Computed values

crystal  space group  functional  result
SrMgCdAs₂O₈  R3  DFT (r2SCAN)  volume of the unit cell (hexagonal axes, Z = 3) 492.1 Å³; volume per atom 12.62 Å³
BiAlO₃  R32  DFT-PBEsol  volume of the unit cell (hexagonal axes, 30 atoms) 364.6 Å³
Sn₄SSeTe₂  P4/mmm  DFT (r2SCAN)  volume of the unit cell 234.7 Å³; number of formula units Z 1
Mn₂CoSn₃  Cmmm  HSEsol  volume of the unit cell (Z = 2) 238.3 Å³
CaMn2F6  Pbcn  r²SCAN+U  volume of the unit cell 468.4 Å³; number of atoms in the cell 36
Ca2ZnAs2  Cmc21  hybrid DFT (HSE06)  volume of the unit cell (20 atoms) 480.0 Å³
MgCdSe₂  Cm  hybrid DFT (HSE06)  volume of the unit cell 441.4 Å³; number of atoms in the cell 16
ZrAu₂AsP  P3m1  r²SCAN+rVV10  volume of the unit cell (5 atoms) 95.40 Å³; volume per atom 19.08 Å³
CsI₃  Pnma  DFT-PBE  volume of the unit cell 856.4 Å³; number of atoms in the cell 16
rocksalt NbC  Fm3̄m  optB88-vdW  volume of the unit cell (Z = 4) 90.55 Å³
HfV₂W₃  Cmmm  DFT-PBEsol  volume of the unit cell (Z = 2) 186.5 Å³; volume per atom 15.54 Å³
Sc₂Ni₄Ga₃  R3̄m  DFT (r2SCAN)  volume of the unit cell (hexagonal axes, 27 atoms) 384.2 Å³